First-principles data

crystal; symmetry; method; result
Ca2PdAl3; R-3m; r2SCAN; "unscreened plasma energy of the conduction electrons 5.03 eV; lowest of the three principal unscreened plasma energies 4.66 eV; energy of the lowest plasmon mode 13.19 eV; plasmonic FOM (−Re ε/Im ε) at 633 nm 0.65; solar energy absorption of an opaque layer 33 %; daylight transmittance of a 10 nm film 30 %"
ScZr2Cu; P4mm; r2SCAN; "unscreened plasma energy of the conduction electrons 3.16 eV; lowest of the three principal unscreened plasma energies 2.84 eV; energy of the lowest plasmon mode 14.76 eV; plasmonic FOM (−Re ε/Im ε) at 633 nm 0.29; solar energy absorption of an opaque layer 38 %; daylight transmittance of a 10 nm film 26 %"
tetragonal InZnPt2Sr; I-4m2, #119; r2SCAN; "unscreened plasma energy of the conduction electrons 5.70 eV; lowest of the three principal unscreened plasma energies 5.63 eV; energy of the lowest plasmon mode 11.78 eV; plasmonic FOM (−Re ε/Im ε) at 633 nm 0.24; solar energy absorption of an opaque layer 37 %; daylight transmittance of a 10 nm film 35 %"
hexagonal ZrHfCS; P63mc, #186; r2SCAN; "unscreened plasma energy of the conduction electrons 3.34 eV; lowest of the three principal unscreened plasma energies 2.51 eV; energy of the lowest plasmon mode 21.30 eV; plasmonic FOM (−Re ε/Im ε) at 633 nm 0.14; solar energy absorption of an opaque layer 46 %; daylight transmittance of a 10 nm film 41 %"
tetragonal AlZn5Ag2Mg2; P4/mbm, #127; r2SCAN; "unscreened plasma energy of the conduction electrons 6.02 eV; lowest of the three principal unscreened plasma energies 4.85 eV; energy of the lowest plasmon mode 11.50 eV; plasmonic FOM (−Re ε/Im ε) at 633 nm 1.2; solar energy absorption of an opaque layer 18 %; daylight transmittance of a 10 nm film 16 %"
orthorhombic NiYbGe2; Immm, #71; r2SCAN; "unscreened plasma energy of the conduction electrons 2.79 eV; lowest of the three principal unscreened plasma energies 1.87 eV; energy of the lowest plasmon mode 16.17 eV; plasmonic FOM (−Re ε/Im ε) at 633 nm 0.00; solar energy absorption of an opaque layer 45 %; daylight transmittance of a 10 nm film 30 %"
tetragonal Pt2LaSi3; I4/mmm, #139; r2SCAN; "unscreened plasma energy of the conduction electrons 3.92 eV; lowest of the three principal unscreened plasma energies 2.86 eV; energy of the lowest plasmon mode 16.31 eV; solar energy absorption of an opaque layer 50 %; daylight transmittance of a 10 nm film 33 %; spectral width of the hyperbolic regime 0.00 eV"
tetragonal FeMgY2C; P4/mmm, #123; r2SCAN; "unscreened plasma energy of the conduction electrons 2.46 eV; lowest of the three principal unscreened plasma energies 2.06 eV; energy of the lowest plasmon mode 14.09 eV; solar energy absorption of an opaque layer 50 %; daylight transmittance of a 10 nm film 24 %; spectral width of the hyperbolic regime 0.00 eV"